Calculated properties

## intermetallic TiVPb3 in Cmce
GGA-PBE results
cell volume V: 905.6 Å³
number of formula units Z: 8

## NbNiSi in P4/nmm
GGA-PBEsol results
unit cell volume (Z = 2): 79.90 Å³

## ScAgCr2O8 (scandium silver chromium oxide) in I-4m2
GGA-PBEsol results
unit cell volume (24 atoms): 291.9 Å³

## intermetallic Nb4Pt in Fmmm
PET-MAD-S 1.6 (machine-learned potential) results
unit cell volume (Z = 4): 350.7 Å³